{"formula": "KNa2HfF8", "sg": "P2/m", "xc": "r²SCAN", "formation energy per atom [eV atom⁻¹]": -3.2}
{"formula": "Ta2S8At", "sg": "I422", "xc": "r2SCAN+rVV10", "formation energy per atom [eV atom⁻¹]": -0.7}
{"formula": "CuAg2C3N3Se2S", "sg": "Cm", "xc": "r²SCAN", "formation energy per atom [eV atom⁻¹]": 0.2}
{"formula": "Zn2SiTe4", "sg": "I-42m", "xc": "r²SCAN", "formation energy per atom [eV atom⁻¹]": -0.4}
{"formula": "TaPt3", "sg": "P21/m", "xc": "RPBE", "formation energy per atom [eV atom⁻¹]": -0.7}
{"formula": "Sr3Rh2Ga", "sg": "Pnma", "xc": "r²SCAN", "formation energy per atom [eV atom⁻¹]": -0.4}
{"formula": "NiThO3", "sg": "Pnma", "xc": "r2SCAN+U", "formation energy per atom [eV atom⁻¹]": -3.0}
{"formula": "Sn0.933C0.067", "sg": "Fd-3m", "case": "random alloy", "xc": "r²SCAN", "formation energy per atom [eV atom⁻¹]": 0.2}
{"formula": "HfTaMo14", "sg": "Cmmm", "xc": "r²SCAN", "formation energy per atom [eV atom⁻¹]": -0.1}
{"formula": "SrCeHf2O7", "sg": "Imma", "xc": "r²SCAN", "formation energy per atom [eV atom⁻¹]": -3.7}
{"formula": "ferric oxide", "sg": "R-3c", "xc": "BEEF-vdW", "formation energy per atom [eV atom⁻¹]": -1.2, "expt.": "formation enthalpy -822 kJ/mol, or -1.7 eV/atom (α, haematite, corundum type, 298 K)"}
{"formula": "Ag3InCl2F6", "sg": "C2/m", "xc": "r²SCAN", "formation energy per atom [eV atom⁻¹]": -1.6}
{"formula": "Sc6Bi2SbS3", "sg": "C2/m", "xc": "PET-MAD-S 1.6 (machine-learned potential)", "formation energy per atom [eV atom⁻¹]": -1.5}
{"formula": "TaNb2Si2C5", "sg": "P3m1", "xc": "HSE", "formation energy per atom [eV atom⁻¹]": 0.0}
{"formula": "K4BaSi3O9", "sg": "Ama2", "xc": "r²SCAN", "formation energy per atom [eV atom⁻¹]": -2.8}
{"formula": "AgCuZnSnSe4", "sg": "I-4", "xc": "r2SCAN+rVV10", "formation energy per atom [eV atom⁻¹]": -0.4}
{"formula": "Ti2MnFe", "sg": "P4/mmm", "xc": "GGA-PBEsol", "formation energy per atom [eV atom⁻¹]": -0.4}
{"formula": "In2N", "sg": "I41/amd", "xc": "GGA-PBEsol", "formation energy per atom [eV atom⁻¹]": 0.4}
{"formula": "In3TeIS", "sg": "P3m1", "xc": "GGA-PBEsol", "formation energy per atom [eV atom⁻¹]": -0.4}
{"formula": "Hf3TaAl2C2", "sg": "P-3m1", "case": "P-3m1 order with 17% unlike pairs", "xc": "PET-OMAD-S (machine-learned potential)", "formation energy per atom [eV atom⁻¹]": -0.7}
{"formula": "Ba3La2UN6", "sg": "C2/m", "xc": "r²SCAN", "formation energy per atom [eV atom⁻¹]": -1.3}
{"formula": "C4H12BrN", "sg": "P4/nmm", "xc": "r2SCAN+rVV10", "formation energy per atom [eV atom⁻¹]": -0.2}
{"formula": "Ca3AsIBr2", "sg": "P4/mmm", "xc": "MS2", "formation energy per atom [eV atom⁻¹]": -1.8}
{"formula": "Pb3Zn3Se5Te", "sg": "P3m1", "xc": "r²SCAN", "formation energy per atom [eV atom⁻¹]": -0.6}
{"formula": "Ni3Al3Si", "sg": "R-3m", "xc": "RPA@PBEsol", "remark": "doubtful: it includes the strain energy of another functional's geometry", "formation energy per atom [eV atom⁻¹]": -0.4}
{"formula": "CoMn", "sg": "Pm-3m", "xc": "RPA@PBEsol", "remark": "doubtful: it includes the strain energy of another functional's geometry", "formation energy per atom [eV atom⁻¹]": 0.0}
{"formula": "TaRh2Ru", "sg": "P4/mmm", "xc": "GGA-PBEsol", "formation energy per atom [eV atom⁻¹]": -0.5}
{"formula": "VNi4Ir", "sg": "C2/m", "xc": "r²SCAN", "formation energy per atom [eV atom⁻¹]": -0.2}
{"formula": "C6F4I2", "sg": "P21/c", "xc": "DFT-LDA", "remark": "doubtful: it includes the strain energy of another functional's geometry", "formation energy per atom [eV atom⁻¹]": -0.6}
{"formula": "Na2Cu5Si4O14", "sg": "P-1", "xc": "r2SCAN+U", "formation energy per atom [eV atom⁻¹]": -2.1}
{"formula": "Mn3FePd12", "sg": "P4/mmm", "xc": "r²SCAN", "formation energy per atom [eV atom⁻¹]": -0.3}
{"formula": "Hf3Ni2Cu", "sg": "P4/mmm", "xc": "r²SCAN", "formation energy per atom [eV atom⁻¹]": -0.3}